At the DFT-r2SCAN level, ScTiN₂ (R3̄m) (spin-orbit: if heavy) shows a logarithmic mean energy of the phonons that couple of 42.0 meV, a London penetration depth without defects in r2SCAN, with any correction for spin-orbit coupling of 41 nm, a coherence length without defects in r2SCAN, with any correction for spin-orbit coupling of 339 nm, a spread of the superconducting gap over the Fermi surface in r2SCAN, with any correction for spin-orbit coupling of 50 % and a product of λ and the phonons' mean square energy in r2SCAN, with any correction for spin-orbit coupling of 1088 meV².
According to DFT-PBEsol, PdBi₃ (Pnma) has a logarithmic mean energy of the phonons that couple of 5.4 meV, a London penetration depth without defects of 68 nm, a coherence length without defects of 126 nm, a spread of the superconducting gap over the Fermi surface of 37 % and a product of λ and the phonons' mean square energy of 49 meV².